Computed values

According to r2SCAN+rVV10, NbPd3(101) [I4/mmm]/HfS2(0001) [P-3m1] has a smallest cross-interface atomic separation of 2.37 Å and an interface dipole of -1.71 eV. According to r2SCAN+rVV10, AuF (gold(I) fluoride) (space group P2_1/m, no. 11) has a ⟨q_Bader⟩(Au) of 0.60 e and a ⟨q_Bader⟩(F) of -0.60 e.